DFT results

At the DFT (LDA) level, AsTe (Fm-3m, cubic) shows a conventional cell volume of 195.2 Å³ and a number of formula units Z of 4.

According to PBE+D3(BJ), Zr2CS2 (I4/mmm, tetragonal) has a cell volume of 198.0 Å³ and a number of formula units Z of 2.

At the SevenNet-l3i5 (machine-learned potential) level, YFe3 (R-3m) shows a volume of the conventional unit cell (hexagonal axes, Z = 9) of 554.3 Å³.

According to DFT (PBEsol), Ti8NbGa2SbH3 (P4/mmm, tetragonal) has a volume of the unit cell of 199.2 Å³ and a number of atoms in the cell of 15.

According to DFT (r2SCAN), β′-AgMg has a conventional cell volume (2 atoms) of 35.92 Å³.

According to PET-OMat-S (machine-learned potential), SrTl (Pm-3m, cubic) has a volume of the conventional unit cell of 69.70 Å³ and a number of formula units Z of 1.

According to DFT (PBEsol), Zr3O (P6322) has a unit cell volume of 139.4 Å³ and a number of atoms in the cell of 8.

According to DFT (r2SCAN), Ti2VTe4 (C2/m) has a cell volume V of 350.0 Å³ and a number of formula units Z of 2.